{"formula": "tetragonal LaGaO3 (lanthanum gallate)", "sg": "P4/mbm", "xc": "r2SCAN + spin-orbit coupling", "hole-band spin splitting [meV]": 0.00, "spin-splitting parameter α of the valence band [eV Å]": 0.00, "conduction-band spin splitting Δc [meV]": 0.00, "conduction-band spin-splitting coefficient α [eV Å]": 0.00}